First-principles data

compound  symmetry  method  remark  result
Y₂Mn₄Zn₃C₃  C2/c  r²SCAN  -  mean Bader basin volume V_Bader of Y 14.2 Å³; mean Bader basin volume V_Bader of Mn 11.4 Å³; mean Bader basin volume V_Bader of Zn 18.3 Å³; mean Bader basin volume V_Bader of C 11.9 Å³
I23 Bi12SiO20(100) on Pnma SrGd2O4(001)  -  r2SCAN+rVV10 with HSE06 band edges  4f levels left out  valence band offset of the film with respect to the substrate 0.21 eV
CdRhF₆  R-3  r²SCAN  -  nearest-neighbour Rh–F distance 1.92 angstrom; nearest-neighbour Cd–F distance 2.23 angstrom
Ti₃TaC₄  Cmmm  r²SCAN  -  density of states at the Fermi level with spin-orbit coupling 0.21 per eV per atom; cohesion energy calculated with SO coupling 7.45 eV/atom